Calculations on triclinic H₂InIBr₄ (P1) with MACE-MPA-0+D3(BJ) (machine-learned potential) yield a conventional cell volume (8 atoms) of 244.2 Å³ and a volume per atom of 30.53 Å³. Calculations on orthorhombic Mg₃ZnO₄ (Pmmm) with r²SCAN yield a conventional cell volume of 74.99 Å³ and a number of formula units Z of 1. With optB88-vdW, we obtain for cubic Sc₂Pt₆B (Fm3̄m) a conventional cell volume (Z = 4) of 559.8 Å³. Calculations on Cs2MgGe (Cmcm) with PBEsol yield a conventional cell volume (16 atoms) of 651.0 Å³. With r²SCAN, we obtain for Sr2PtNi3 (R-3m) a conventional cell volume (hexagonal axes, 18 atoms) of 314.2 Å³ and a volume per atom of 17.45 Å³. Calculations on cubic Cs₂TlAlF₆ (Fm3̄m) with r²SCAN yield a conventional cell volume (Z = 4) of 739.6 Å³. With r2SCAN+D3(BJ), we obtain for rhombohedral VHfTaS₆ (R3) a conventional cell volume (hexagonal axes) of 541.5 Å³ and a number of atoms in the cell of 27. With PET-OMat-S (machine-learned potential), we obtain for AuGa2 (P-3m1) a conventional cell volume of 55.70 Å³ and a number of atoms in the cell of 3. Calculations on PbSnTe2 (R-3m) with r2SCAN+SOC yield a conventional cell volume (hexagonal axes, 12 atoms) of 401.7 Å³. With PET-MAD-S 1.6+D3(BJ) (machine-learned potential), we obtain for monoclinic Hf₂SnS₄Se₂ (Cm) a conventional cell volume of 428.5 Å³ and a number of formula units Z of 2. With r2SCAN+U, we obtain for GdTiO3 (Pnma) a conventional cell volume (20 atoms) of 237.2 Å³. Calculations on monoclinic YInSc₅N₇ (Cm) with PET-MAD-S 1.6+D3(BJ) (machine-learned potential) yield a conventional cell volume (28 atoms) of 331.2 Å³ and a volume per atom of 11.83 Å³. Calculations on orthorhombic Na₄LiCoF₈ (Cmmm) with r2SCAN+U yield a conventional cell volume (28 atoms) of 371.6 Å³. Calculations on orthorhombic MnCoB₂ (Pmn2₁) with CHGNet 0.3.0 (machine-learned potential) yield a conventional cell volume (Z = 2) of 64.32 Å³. With r²SCAN, we obtain for monoclinic ordered Hf₀.₅Ti₀.₅O₂ (C2/m) a conventional cell volume of 613.4 Å³ and a number of atoms in the cell of 48. Calculations on triclinic Rb₃PbCr₂O₄ (P1) with r2SCAN+rVV10 yield a conventional cell volume of 912.8 Å³, a number of formula units Z of 4 and a volume per atom of 22.82 Å³. With r2SCAN+rVV10, we obtain for KAg3S2 (P-3m1) a conventional cell volume (6 atoms) of 153.6 Å³. Calculations on monoclinic Fe₆O₇F₅ (Pm) with r2SCAN+U yield a conventional cell volume (Z = 1) of 196.0 Å³ and a volume per atom of 10.89 Å³. With r²SCAN, we obtain for wurtzite manganese telluride a conventional cell volume of 126.1 Å³ and a number of formula units Z of 2. With r²SCAN, we obtain for InGaAl4Sb2As4 (C2/m) a conventional cell volume of 506.6 Å³ and a number of atoms in the cell of 24. With LDA, we obtain for SrCa5O6 (C2/m) a conventional cell volume of 325.9 Å³ and a number of atoms in the cell of 24. With HSE06, we obtain for MgCoF6 (R-3) a conventional cell volume (hexagonal axes, 24 atoms) of 317.5 Å³. Calculations on orthorhombic NaSiON (Pna2₁) with r²SCAN yield a conventional cell volume of 186.4 Å³, a number of formula units Z of 4 and a volume per atom of 11.65 Å³. Calculations on antiperovskite K₃OI with r²SCAN yield a conventional cell volume of 148.5 Å³, a number of formula units Z of 1 and a volume per atom of 29.71 Å³. With r²SCAN, we obtain for tetragonal La₂RhIrAs₂O₂ (P4̄m2) a conventional cell volume of 145.4 Å³ and a number of formula units Z of 1. Calculations on orthorhombic La₂PtZn₃ (Pmm2) with r²SCAN yield a conventional cell volume of 136.2 Å³ and a number of formula units Z of 1. Calculations on Mg3ZnSi2O8 (Cm) with r2SCAN+D4 yield a conventional cell volume of 242.8 Å³ and a number of formula units Z of 2. Calculations on hexagonal SmN (samarium nitride) (P6₃mc) with PBE yield a conventional cell volume (4 atoms) of 76.24 Å³. Calculations on MnP-type palladium monogermanide with PBEsol yield a conventional cell volume (Z = 4) of 126.6 Å³. With TPSS, we obtain for tetragonal Mg₄As₂O (I4/mmm) a conventional cell volume of 235.1 Å³, a number of formula units Z of 2 and a volume per atom of 16.79 Å³. With r²SCAN, we obtain for orthorhombic NiIrSi (Pnma) a conventional cell volume (Z = 4) of 146.0 Å³. With HSE06+D3, we obtain for NbVS4 (Pmma) a conventional cell volume (Z = 4) of 419.0 Å³.